DFT results

Within DFT (LDA), NiSO4·H2O [C2/c] is found to have a formation enthalpy of -1.41 eV atom⁻¹. KNaAsH [#156] was studied in DFT (LDA), where its formation enthalpy equals -0.45 eV atom⁻¹. Within DFT-r2SCAN, Sc3Hf4N8 [C2/m] is found to have a formation enthalpy of -1.96 eV atom⁻¹. MgCoAl4 [#51] was studied in DFT-r2SCAN, where its formation enthalpy equals -0.23 eV atom⁻¹.